Calculated properties

crystal; symmetry; system; theory; remark; net magnetization [μB/atom]; experiment
Pt3Fe2Mn5; P4/mmm; -; OFR2; -; 1.91; -
V3NbO10; P-4m2; -; r2SCAN+rVV10; -; 0.00; -
Sr2Ti2O5; P4/mmm; -; r2SCAN; -; 0.00; -
NiC2N2SeS; Cm; spins parallel; r2SCAN+rVV10; -; 0.29; -
Cr2Ti4Ge5; Ibam; -; r2SCAN; -; 0.00; -
Fe3CoNi4; P4/mmm; -; OFR2; -; 1.53; -
Mn3NiO8; R-3m; -; r2SCAN+U; -; 0.00; -
Li7CN2; P4/mmm; -; r2SCAN; the magnetic order is undecided; 0.07; -
C10H13CuN3O7; P-1; -; r2SCAN+rVV10; -; 0.03; -
Sc3FeAg; P21/m; -; r2SCAN; -; 0.07; -
FeNi3As2; P-1; -; r2SCAN; -; 0.00; -
Bi2Fe; I4/mcm; ↑↑ spin arrangement; PBEsol; -; 0.77; -
Dy3Cd8; R-3m; -; r2SCAN+rVV10; 4f moments left out; 0.00; -
Ce2US3; P-3m1; -; r2SCAN; -; 0.13; -
CaC5; Cmmm; -; r2SCAN; -; 0.00; -
VTi2ScO6; R3; ordered, space group R3, 88% unlike pairs; mBEEF; -; 0.40; -
PuPb2CsO6; R3; -; r2SCAN; -; 0.00; -
SnZr3O8; P-43m; -; r2SCAN+rVV10; -; 0.00; -
FeBi25O40; P23; -; r2SCAN+U; -; 0.08; -
Ba2NiSeO6; P63mc; -; HSE06; -; 0.00; -
Ni3Co; P-6m2; (0001) biaxial strain, ε = +0.5%; HSE06; -; 1.11; unstrained Co0.25Ni0.75 (alloy, fcc, Fm-3m): saturation moment per atom = 0.876 μB (298 K)
Ni2CaO4; C2/m; -; r2SCAN+U; -; 0.29; -
AuCu3-type Pb3Pu; -; -; r2SCAN; -; 0.00; -
Sr2MoO4; Immm; -; r2SCAN+U; -; 0.00; -